At the r²SCAN+U level, MnK3F6 (P2_1/c) shows an average volume per atom of 16.5 Å³/atom.
According to r²SCAN+rVV10, amorphous Al-Mg-O (cation ratio Al:Mg = 68:32) (remark: a learned potential made the glass) has a density (d) of 3.058 g/cm^3, a Young's modulus (Y) of 146.568 GPa, an average cation coordination number of 4.599, an average bond length of 1.878 angstrom and a formation energy relative to the pure elements of -3.138 eV atom⁻¹.